Crystal  Functional  Remark  Result  experimental value
Si3N4(10-10) [P63/m] on SiGe(110) [F-43m]  r2SCAN+rVV10 with HSE06 band edges  -  hole barrier from Si3N4 into SiGe -2.05 eV; electron barrier from SiGe into Si3N4 2.74 eV  -
InGaO3(0001) [P63/mmc] on Ta2O5(100) [C2/c]  r2SCAN+rVV10 with HSE06 band edges  -  hole barrier from InGaO3 into Ta2O5 -0.49 eV; electron barrier from Ta2O5 into InGaO3 -1.88 eV  -
BaBiO3(010) [C2/m] on SrCN2(11-20) [R-3m]  r2SCAN+rVV10 with HSE06 band edges  -  hole barrier from BaBiO3 into SrCN2 -0.42 eV; electron barrier from SrCN2 into BaBiO3 -4.24 eV  -
GeTe(100) [Fm-3m] on BiOBr(001) [P4/nmm]  r2SCAN+rVV10 with HSE06 band edges  -  hole barrier from GeTe into BiOBr 3.30 eV; electron barrier from BiOBr into GeTe 0.786 eV  -
Zn2SnO4(011) [Imma] [spinel (111)] on SrAu2O4(100) [I41/a]  r2SCAN+rVV10 with HSE06 band edges  -  hole barrier from Zn2SnO4 into SrAu2O4 0.37 eV; electron barrier from SrAu2O4 into Zn2SnO4 0.05 eV  -
CdS(110) [F-43m] on AlInAs2(100) [P-4m2] [zincblende (110)], lattice match 3  HSE06  this method missed its lab check  hole barrier from CdS into AlInAs2 -1.28 eV; electron barrier from AlInAs2 into CdS -0.58 eV  -
PbF2(110) [Fm-3m] on AlInAs2(100) [P-4m2] [zincblende (110)]  r2SCAN+rVV10 with HSE06 band edges  -  hole barrier from PbF2 into AlInAs2 -3.21 eV  -
CaMg2Sb2(10-11) [P-3m1] on Ta2O5(100) [C2/c]  r2SCAN+rVV10 with HSE06 band edges  -  hole barrier from CaMg2Sb2 into Ta2O5 4.30 eV; electron barrier from Ta2O5 into CaMg2Sb2 0.787 eV  -
SiGe(110) [F-43m] on TiPtSn(110) [F-43m]  r2SCAN+rVV10 with HSE06 band edges  -  hole barrier from SiGe into TiPtSn 0.444 eV; electron barrier from TiPtSn into SiGe 0.246 eV  -
MgGeP2(001) [I-42d] on AlAs(100) [F-43m], lattice match 2  r2SCAN+rVV10 with HSE06 band edges  not checked against measurements  hole barrier from MgGeP2 into AlAs -0.15 eV; electron barrier from AlAs into MgGeP2 -0.04 eV  -
LaBr3(10-10) [P63/m] on InSe(0001) [P63/mmc]  r2SCAN+rVV10 with HSE06 band edges  -  hole barrier from LaBr3 into InSe -1.93 eV; electron barrier from InSe into LaBr3 1.35 eV  -
Si(110) [Fd-3m] on CuGaS2(110) [I-42d]  HSE06  not checked against measurements  hole barrier from Si into CuGaS2 0.89 eV; electron barrier from CuGaS2 into Si -0.17 eV  -
Te(10-10) [P3121] on Zn2SnO4(010) [Imma] [spinel (110)]  r2SCAN+rVV10 with HSE06 band edges  -  hole barrier from Te into Zn2SnO4 2.29 eV; electron barrier from Zn2SnO4 into Te -0.110 eV  -
Ca3Ti2O7(100) [Cmc21] on HoN(100) [Fm-3m]  r2SCAN+rVV10 with HSE06 band edges  4f levels left out  hole barrier from Ca3Ti2O7 into HoN -2.52 eV; electron barrier from HoN into Ca3Ti2O7 0.69 eV  -
ZrSe2(0001) [P-3m1] on CuInS2(101) [I-42d]  r2SCAN+rVV10 with HSE06 band edges  -  hole barrier from ZrSe2 into CuInS2 -0.0812 eV; electron barrier from CuInS2 into ZrSe2 -0.424 eV  -
I-42d CuAlSe2(103) on I-42d AgGaS2(103), fit 2  r2SCAN+rVV10 with HSE06 band edges  not checked against measurements  hole barrier from CuAlSe2 into AgGaS2 0.50 eV; electron barrier from AgGaS2 into CuAlSe2 0.54 eV  -
BaS(100) [Fm-3m] on InSb(100) [F-43m]  r2SCAN+rVV10 with HSE06 band edges  -  hole barrier from BaS into InSb -2.21 eV; electron barrier from InSb into BaS 0.766 eV  -
AlN(10-10) [P63mc] on SrO2(001) [I4/mmm]  r2SCAN+rVV10 with HSE06 band edges  -  hole barrier from AlN into SrO2 1.01 eV; electron barrier from SrO2 into AlN 1.95 eV  -
InAs(100) [F-43m] on PbS(100) [Fm-3m]  r2SCAN+rVV10 with HSE06 band edges  -  hole barrier from InAs into PbS 0.198 eV  -
BeF2(10-11) [P3121] on La2SiO5(010) [P21/c]  r2SCAN+rVV10 with HSE06 band edges  -  hole barrier from BeF2 into La2SiO5 -5.24 eV; electron barrier from La2SiO5 into BeF2 -0.42 eV  -
PbSe(111) [Fm-3m] on WS2(0001) [P63/mmc]  r2SCAN+rVV10 with HSE06 band edges  -  hole barrier from PbSe into WS2 1.02 eV  -
TiCoSb(100) [F-43m] on IrAs3(100) [Im-3], lattice match 2  r2SCAN+rVV10 with HSE06 band edges  -  hole barrier from TiCoSb into IrAs3 -1.24 eV; electron barrier from IrAs3 into TiCoSb -0.572 eV  -
CdS(110) [F-43m] on BeTe(110) [F-43m]  r2SCAN+rVV10  -  hole barrier from CdS into BeTe -1.31 eV  -
ZnSnP2(110) [I-42d] on CdSnP2(110) [I-42d]  HSE06  not checked against measurements  hole barrier from ZnSnP2 into CdSnP2 0.02 eV; electron barrier from CdSnP2 into ZnSnP2 0.54 eV  -
PbF2(111) [Fm-3m] on Si(111) [Fd-3m]  r2SCAN+rVV10 with HSE06 band edges  -  hole barrier from PbF2 into Si -2.96 eV; electron barrier from Si into PbF2 1.35 eV  -
RuAs2(101) [Pnnm] on Cu2CdSnTe4(001) [I-42m]  r2SCAN+rVV10 with HSE06 band edges  -  hole barrier from RuAs2 into Cu2CdSnTe4 -0.41 eV; electron barrier from Cu2CdSnTe4 into RuAs2 0.08 eV  -
ZnSnP2(100) [I-42d] on AlInP2(001) [P-4m2] [zincblende (100)], lattice match 3  r2SCAN+rVV10  not checked against measurements  hole barrier from ZnSnP2 into AlInP2 0.33 eV; electron barrier from AlInP2 into ZnSnP2 -0.18 eV  -
BaO2(110) [I4/mmm] on Zn3Mo2O9(001) [P21/m]  r2SCAN+rVV10 with HSE06 band edges  -  hole barrier from BaO2 into Zn3Mo2O9 1.59 eV; electron barrier from Zn3Mo2O9 into BaO2 1.04 eV  -
Pm-3m CsPbF3(100) on P42/mnm SnO2(100)  r2SCAN+rVV10 with HSE06 band edges  -  hole barrier from CsPbF3 into SnO2 0.918 eV; electron barrier from SnO2 into CsPbF3 0.826 eV  -
InPS4(100) [I-4] on SiO2(10-10) [P3221]  r2SCAN+rVV10 with HSE06 band edges  -  hole barrier from InPS4 into SiO2 2.34 eV; electron barrier from SiO2 into InPS4 -2.06 eV  -
HfO2(110) [Fm-3m] on GaAs(110) [F-43m]  r2SCAN+rVV10 with HSE06 band edges  -  hole barrier from HfO2 into GaAs -2.61 eV; electron barrier from GaAs into HfO2 1.52 eV  the interface of GaAs with HfO2: valence band offset = 2.1 eV (GaAs's edge is the higher); the interface of HfO2 with GaAs: conduction band offset = 1.9 eV (in size)
P63/mmc InSe(0001) on C2/c SrAl4O7(110), fit 2  r2SCAN+rVV10 with HSE06 band edges  -  hole barrier from InSe into SrAl4O7 0.876 eV; electron barrier from SrAl4O7 into InSe -3.59 eV  -